Simulation summary

We ran r²SCAN shifted to the HSE06 gap on Cl<sub>2</sub>HN<sub>3</sub>Sr<sub>6</sub> in #164 and found that its refractive index perpendicular to the c axis at 589 nm is 2.21 and its refractive index at 589 nm for light polarized along c is 2.25.